DFT results

r2SCAN+rVV10 run on AgIn₅Te₈ (F4̄3m, no. 216) finished: mean Bader atomic volume of silver = 25.8 Å^3, mean Bader atomic volume of indium = 20.9 Å^3, mean Bader atomic volume of tellurium = 40.8 Å^3
r2SCAN+rVV10 run on MnSnTe₄ (P2/m, no. 10) finished: site-projected magnetic moment of Mn = 3.66 Bohr magnetons
r2SCAN meta-GGA run on Zr2Co2Ga (C2/c) finished: maximum ρλ over the transport axes = 34.3 ×10⁻¹⁶ Ω m²
r2SCAN meta-GGA run on CuK₄Np₃O₁₂ (I4/mmm, no. 139) finished: saturation magnetic polarisation Js = 0.079 T
HSE06 hybrid DFT run on (001) Al₂Ge₂O₇ surface (C2/c, no. 15), Al termination above 2 O, from the bulk band edges finished: valence band maximum below the vacuum level = 8.0 eV
r2SCAN shifted to the HSE06 gap run on CsRuAgH6 (Cm) finished: refractive index n for 589 nm light polarised almost normal to the a–b plane = 2.03, index of refraction at 4° to the a-axis for a wavelength of 589 nm = 2.24, refractive index n along [010] at λ = 589 nm = 2.31
r2SCAN meta-GGA run on PdSiV₆ (Pm3̄, no. 200) finished: ε1 at 633 nm = -14, ε2 at 633 nm = 33
r2SCAN meta-GGA run on La2MgIr3Si4 (P-4m2) finished: mean Bader charge on lanthanum atoms = 1.58 e, mean Bader charge on magnesium atoms = 1.57 e, mean Bader charge on iridium atoms = -1.89 e, mean Bader charge on silicon atoms = 0.24 e
r2SCAN+U run on CaEuFeNbO₆ (F4̄3m, no. 216) finished: mean Eu spin magnetic moment including the spin polarization it induces = 6.98 Bohr magnetons, mean Fe spin magnetic moment including the spin polarization it induces = 4.96 Bohr magnetons
r2SCAN + SOC run on Cu₂HgSSnTe₃ (Cm, no. 8), n-type carriers (remark: The undoped crystal's own electrons and holes change the coefficient by 10 μV/K or more up to 10¹⁹ per cm³ at 300 K, up to 10¹⁹ at 600 K and up to 10²⁰ at 900 K, and the second set's often at heavier doping and lower temperature too. Those values, of which some even have their sign reversed, hang on the overlap, and on giving electrons and holes the same relaxation time. r2SCAN can close a real gap. HSE06 gives these bands a gap of 0.25 eV) finished: maximum PF/τ at 300 K = 2.5 ×10¹⁰ W/(m K² s), maximum PF/τ at 600 K = 9.1 ×10¹⁰ W/(m K² s), maximum PF/τ at 900 K = 17 ×10¹⁰ W/(m K² s)
r2SCAN+rVV10 run on tetragonal TiAl(110) on a hexagonal ZnS(101̄0) [4H polytype] substrate (remark: this method failed a lab check: work of separation) finished: ideal work of separation (W_sep) = 1.40 J m⁻²
r2SCAN meta-GGA run on Ca₂F₈GaIn (P2/m, no. 10) finished: K/G = 4.06, longitudinal sound velocity = 4.38 km s⁻¹, transverse elastic wave velocity vt = 1.89 km s⁻¹, mean sound speed = 2.13 km s⁻¹, Debye characteristic temperature = 255 K, lower limit of lattice thermal conductivity = 0.73 W m-1 K-1